Calculated properties

According to Stillinger-Weber (force field), CdZn2SSe2 [Cm] has a unit cell volume of 280.3 Å³, a number of atoms in the cell of 12 and a volume per atom of 23.36 Å³.
At the DFT-PBEsol level, Na3SiTe3 [C2/m] shows a unit-cell volume of 841.5 Å³ and a number of formula units Z of 4.